Task: estimate the r²SCAN result for YRu2Al2B [P4/mmm, tetragonal].
Answer: mean Bader basin volume (Y) 15.8 Å³, mean Bader basin volume (Ru) 22.7 Å³, mean Bader basin volume (Al) 12.2 Å³ and mean Bader basin volume (B) 9.2 Å³

Q: What does r2SCAN+U give for YCrF6 [Fm-3m, cubic]?
A: The mean Bader basin volume (Y) is 12.5 Å³, the mean Bader basin volume (Cr) is 7.4 Å³ and the mean Bader basin volume (F) is 16.6 Å³.

Task: estimate the r²SCAN result for LuMo6S8 [R-3].
Answer: mean Bader basin volume (Lu) 14.9 Å³, mean Bader basin volume (Mo) 13.1 Å³ and mean Bader basin volume (S) 22.0 Å³

Task: estimate the r2SCAN+U+rVV10 result for TlSrFe2Cl8 [C2/m, monoclinic].
Answer: mean Bader basin volume (Tl) 33.0 Å³, mean Bader basin volume (Sr) 19.4 Å³, mean Bader basin volume (Fe) 12.1 Å³ and mean Bader basin volume (Cl) 32.9 Å³